Calculated properties

## CaAl2Si2-type BaMg2As2, Dy_Ba, in the growth that favours it most
r2SCAN+rVV10 with HSE06 band edges results
formation energy at the VBM for charge state +1: -0.45 eV
formation energy at the VBM for charge state 0: 1.19 eV

## LiAlSi2O6 in C2/c, F on O's site, site 8f at 0.13 0.27 0.7, in the growth that favours it most
r2SCAN with HSE06 band edges results
formation energy at the VBM for charge state +1: -3.27 eV
formation energy at the VBM for charge state 0: 3.19 eV
formation energy at the VBM for charge state -1: 8.62 eV